First-principles data

Crystal & Space group & System & Functional & Remark & Result \\
\hline
Rb2(C6HO4Cl2)2(C6H2O4Cl2)·6H2O & P-1 & C vacancy, site 2i at 0.48 0.1 0.15, in equilibrium with the phases into which the crystal would decompose & r2SCAN+rVV10 with HSE06 band edges & - & defect formation energy of the +1 charge state for E$_F$ at the valence band edge -0.48 eV; defect formation energy of the 0 charge state for E$_F$ at the valence band edge -0.01 eV \\
orthorhombic RhSbS$_3$ & Pnma, No. 62 & Sb on the Rh site, in the growth that favours it most & r2SCAN with HSE06 band edges & - & defect formation energy of the +2 charge state for E$_F$ at the valence band edge -0.62 eV \\
hexagonal Te$_2$Se & P6$_3$mc, No. 186 & I incorporated on the Se sublattice, in the growth that favours it most & r2SCAN+rVV10 with HSE06 band edges & - & defect formation energy of the +1 charge state for E$_F$ at the valence band edge 0.57 eV; defect formation energy of the 0 charge state for E$_F$ at the valence band edge 1.37 eV; defect formation energy of the -1 charge state for E$_F$ at the valence band edge 2.67 eV \\
orthorhombic Mg$_2$InPN$_4$ & Pmn2$_1$, No. 31 & H interstitial, in the growth that favours it most & r2SCAN with HSE06 band edges & - & defect formation energy of the +1 charge state for E$_F$ at the valence band edge -0.55 eV; defect formation energy of the -1 charge state for E$_F$ at the valence band edge 4.87 eV \\
orthorhombic BaAgScS$_3$ & Pnma, No. 62 & Sc on the Ba site, in the growth that favours it most & r2SCAN with HSE06 band edges & further charges may be stable & defect formation energy of the +2 charge state for E$_F$ at the valence band edge 0.96 eV; defect formation energy of the +1 charge state for E$_F$ at the valence band edge 0.76 eV; defect formation energy of the 0 charge state for E$_F$ at the valence band edge 2.38 eV \\
monoclinic MgTa$_2$Ir$_3$Sb$_3$ & Cc, No. 9 & Sn incorporated on the Sb sublattice, site 4a at 0.25 0.25 0.26, in the growth that favours it most & r2SCAN with HSE06 band edges & - & defect formation energy of the 0 charge state for E$_F$ at the valence band edge 0.45 eV; defect formation energy of the -1 charge state for E$_F$ at the valence band edge 0.49 eV \\
orthorhombic Mg$_2$SnS$_4$ & Pnma, No. 62 & N incorporated on the S sublattice, site 4c at 0.41 0.25 0.3, in the growth that favours it most & r2SCAN with HSE06 band edges & - & defect formation energy of the +3 charge state for E$_F$ at the valence band edge 1.73 eV; defect formation energy of the +2 charge state for E$_F$ at the valence band edge 2.93 eV; defect formation energy of the +1 charge state for E$_F$ at the valence band edge 3.46 eV; defect formation energy of the 0 charge state for E$_F$ at the valence band edge 3.53 eV; defect formation energy of the -1 charge state for E$_F$ at the valence band edge 4.38 eV \\
orthorhombic Cs$_4$Mg$_3$H$_{10}$ & Cmce, No. 64 & Sr incorporated on the Cs sublattice, site 8f at 0 0.05 0.36, in equilibrium with the phases into which the crystal would decompose & r2SCAN with HSE06 band edges & further charges may be stable & defect formation energy of the +1 charge state for E$_F$ at the valence band edge -2.22 eV; defect formation energy of the -1 charge state for E$_F$ at the valence band edge 5.94 eV \\
hexagonal BaGeSi$_3$O$_9$ & P-6c2, No. 188 & O monovacancy, site 6k at 0.41 0.26 0.25, in the growth that favours it most & r2SCAN with HSE06 band edges & further charges may be stable & defect formation energy of the +1 charge state for E$_F$ at the valence band edge 0.59 eV; defect formation energy of the 0 charge state for E$_F$ at the valence band edge 3.14 eV \\
diamond-cubic Ge & - & substitutional Co dopant, in the growth that favours it most & r2SCAN with HSE06 band edges & further charges may be stable & defect formation energy of the +1 charge state for E$_F$ at the valence band edge 2.11 eV; defect formation energy of the 0 charge state for E$_F$ at the valence band edge 1.70 eV; defect formation energy of the -1 charge state for E$_F$ at the valence band edge 1.86 eV; defect formation energy of the -2 charge state for E$_F$ at the valence band edge 2.63 eV; defect formation energy of the -3 charge state for E$_F$ at the valence band edge 3.69 eV \\
trigonal AgScP$_2$Se$_6$ & P-31c, No. 163 & As incorporated on the Se sublattice, in the growth that favours it most & r2SCAN+rVV10 with HSE06 band edges & further charges may be stable & defect formation energy of the 0 charge state for E$_F$ at the valence band edge 1.26 eV; defect formation energy of the -1 charge state for E$_F$ at the valence band edge 2.11 eV \\
AgCd2GaS4 & Pmn21 & Cd vacancy, in the growth that favours it most & r2SCAN with HSE06 band edges & further charges may be stable & defect formation energy of the +4 charge state for E$_F$ at the valence band edge 1.90 eV; defect formation energy of the +2 charge state for E$_F$ at the valence band edge 1.44 eV; defect formation energy of the +1 charge state for E$_F$ at the valence band edge 2.08 eV; defect formation energy of the -1 charge state for E$_F$ at the valence band edge 2.81 eV; defect formation energy of the -2 charge state for E$_F$ at the valence band edge 3.85 eV \\
monoclinic BaSn$_2$O$_3$ & C2/c, No. 15 & O self-interstitial, in the growth that favours it most & r2SCAN with HSE06 band edges & further charges may be stable & defect formation energy of the 0 charge state for E$_F$ at the valence band edge 0.99 eV; defect formation energy of the -1 charge state for E$_F$ at the valence band edge 2.48 eV; defect formation energy of the -2 charge state for E$_F$ at the valence band edge 3.46 eV \\
BeCN2 & I-4m2 & interstitial Cu, in the growth that favours it most & r2SCAN with HSE06 band edges & - & defect formation energy of the +1 charge state for E$_F$ at the valence band edge 1.31 eV \\
monoclinic Zn$_2$Si$_2$AsP$_3$ & C2, No. 5 & Si on the Zn site, in the growth that favours it most & r2SCAN with HSE06 band edges & - & defect formation energy of the +2 charge state for E$_F$ at the valence band edge -0.68 eV; defect formation energy of the +1 charge state for E$_F$ at the valence band edge 0.57 eV; defect formation energy of the 0 charge state for E$_F$ at the valence band edge 2.25 eV; defect formation energy of the -1 charge state for E$_F$ at the valence band edge 4.49 eV; defect formation energy of the -2 charge state for E$_F$ at the valence band edge 6.96 eV \\
monoclinic InSiSe$_3$ & C2/m, No. 12 & N incorporated on the Se sublattice, site 4i at 0.14 0 0.92, in the growth that favours it most & r2SCAN+rVV10 with HSE06 band edges & - & defect formation energy of the +1 charge state for E$_F$ at the valence band edge 2.63 eV; defect formation energy of the 0 charge state for E$_F$ at the valence band edge 2.72 eV; defect formation energy of the -1 charge state for E$_F$ at the valence band edge 2.95 eV \\
orthorhombic YAgSe$_2$ & P2$_1$2$_1$2$_1$, No. 19 & Y self-interstitial, in the growth that favours it most & r2SCAN with HSE06 band edges & further charges may be stable; From another starting structure this defect rearranged the whole cell, so a lower form exists, its energies are upper limits, and its levels may be wrong & defect formation energy of the +3 charge state for E$_F$ at the valence band edge 0.04 eV; defect formation energy of the +2 charge state for E$_F$ at the valence band edge 1.43 eV; defect formation energy of the +1 charge state for E$_F$ at the valence band edge 3.19 eV; defect formation energy of the 0 charge state for E$_F$ at the valence band edge 5.02 eV \\
orthorhombic BaAl$_4$O$_7$ & Pnma, No. 62 & F incorporated on the O sublattice, site 4c at 0.34 0.25 0.71, in the growth that favours it most & r2SCAN with HSE06 band edges & further charges may be stable & defect formation energy of the +1 charge state for E$_F$ at the valence band edge -3.65 eV; defect formation energy of the -1 charge state for E$_F$ at the valence band edge 7.05 eV \\
rhombohedral BiInSe$_3$ & R3m, No. 160 & Bi self-interstitial, in the growth that favours it most & r2SCAN+rVV10 with HSE06 band edges & further charges may be stable & defect formation energy of the +3 charge state for E$_F$ at the valence band edge -0.76 eV; defect formation energy of the -1 charge state for E$_F$ at the valence band edge 3.71 eV \\
tetragonal KNaSmTaO$_5$ & P4/nmm, No. 129 & Er incorporated on the Na sublattice, in the growth that favours it most & r2SCAN with HSE06 band edges & further charges may be stable & defect formation energy of the +2 charge state for E$_F$ at the valence band edge -6.61 eV; defect formation energy of the +1 charge state for E$_F$ at the valence band edge -2.47 eV; defect formation energy of the 0 charge state for E$_F$ at the valence band edge 2.00 eV \\
huntite CaMg$_3$(CO$_3$)$_4$ & - & La incorporated on the Ca sublattice, in the growth that favours it most & r2SCAN with HSE06 band edges & further charges may be stable & defect formation energy of the +2 charge state for E$_F$ at the valence band edge -2.37 eV; defect formation energy of the +1 charge state for E$_F$ at the valence band edge -2.90 eV; defect formation energy of the 0 charge state for E$_F$ at the valence band edge 2.57 eV; defect formation energy of the -1 charge state for E$_F$ at the valence band edge 7.98 eV \\
Ba5Se4S & Immm & Se on S's site, in the growth that favours it most & r2SCAN+rVV10 with HSE06 band edges & Its formation energy is below zero at every Fermi level, so either the crystal takes up this defect in bulk, or a competing phase that would limit it isn't listed & defect formation energy of the 0 charge state for E$_F$ at the valence band edge -0.16 eV \\
rhombohedral Sr$_6$YAl(BO$_3$)$_6$ & R-3, No. 148 & Ho incorporated on the Y sublattice, in the growth that favours it most & r2SCAN with HSE06 band edges & further charges may be stable; Its formation energy is below zero at every Fermi level, so either the crystal takes up this defect in bulk, or a competing phase that would limit it isn't listed & defect formation energy of the 0 charge state for E$_F$ at the valence band edge -0.55 eV \\
triclinic C$_{10}$H$_{12}$CdN$_4$O$_4$ & P-1, No. 2 & H monovacancy, site 2i at 0.32 0.55 0.2, in equilibrium with the phases into which the crystal would decompose & r2SCAN+rVV10 with HSE06 band edges & - & defect formation energy of the +1 charge state for E$_F$ at the valence band edge -0.80 eV; defect formation energy of the 0 charge state for E$_F$ at the valence band edge 1.56 eV; defect formation energy of the -1 charge state for E$_F$ at the valence band edge 4.37 eV \\
beta-SbO2 & C2/c & Cl on O's site, site 8f at 0.19 0.45 0.68, in the growth that favours it most & r2SCAN with HSE06 band edges & - & defect formation energy of the +1 charge state for E$_F$ at the valence band edge 0.33 eV; defect formation energy of the -1 charge state for E$_F$ at the valence band edge 6.66 eV \\
InSiP3 & Pnma & N on P's site, site 4c at 0.13 0.25 0.1, in the growth that favours it most & r2SCAN with HSE06 band edges & - & defect formation energy of the 0 charge state for E$_F$ at the valence band edge 1.90 eV \\
CaGa2Se4 & I422 & Li on Ca's site, in the growth that favours it most & r2SCAN+rVV10 with HSE06 band edges & further charges may be stable & defect formation energy of the +1 charge state for E$_F$ at the valence band edge 1.56 eV; defect formation energy of the 0 charge state for E$_F$ at the valence band edge 1.06 eV; defect formation energy of the -1 charge state for E$_F$ at the valence band edge 1.41 eV \\
tetragonal BaSr$_2$GaO$_4$F & I4/mcm, No. 140 & N incorporated on the O sublattice, in the growth that favours it most & r2SCAN with HSE06 band edges & - & defect formation energy of the +2 charge state for E$_F$ at the valence band edge -1.05 eV; defect formation energy of the 0 charge state for E$_F$ at the valence band edge 1.91 eV; defect formation energy of the -1 charge state for E$_F$ at the valence band edge 4.58 eV \\
c-BP & - & Li interstitial, in the growth that favours it most & r2SCAN with HSE06 band edges & - & defect formation energy of the +1 charge state for E$_F$ at the valence band edge 1.02 eV; defect formation energy of the 0 charge state for E$_F$ at the valence band edge 2.93 eV \\
BiCuOSe & P4/nmm & Bi on Cu's site, in the growth that favours it most & r2SCAN with HSE06 band edges & further charges may be stable & defect formation energy of the +2 charge state for E$_F$ at the valence band edge 1.07 eV; defect formation energy of the +1 charge state for E$_F$ at the valence band edge 2.20 eV; defect formation energy of the 0 charge state for E$_F$ at the valence band edge 3.33 eV \\
trigonal Li$_4$P$_2$S$_6$ & P-3m1, No. 164 & H interstitial, in the growth that favours it most & r2SCAN with HSE06 band edges & further charges may be stable & defect formation energy of the +1 charge state for E$_F$ at the valence band edge 0.05 eV; defect formation energy of the 0 charge state for E$_F$ at the valence band edge 1.98 eV; defect formation energy of the -1 charge state for E$_F$ at the valence band edge 3.51 eV \\
CdInPSe & R3m & N on Se's site, in the growth that favours it most & r2SCAN+rVV10 with HSE06 band edges & - & defect formation energy of the 0 charge state for E$_F$ at the valence band edge 3.03 eV; defect formation energy of the -1 charge state for E$_F$ at the valence band edge 3.08 eV \\